| Crystal | Space group | System | Method | Formation energy at the VBM for charge state +1 [eV] | Formation energy at the VBM for charge state 0 [eV] | Formation energy at the VBM for charge state -1 [eV] |
|---|---|---|---|---|---|---|
| monoclinic Lu2WO6 (lutetium tungsten oxide) | P2/c, no. 13 | hydrogen interstitial, in the growth regime where the defect forms most readily | r²SCAN with HSE06 band edges | -2.20 | 1.44 | 5.77 |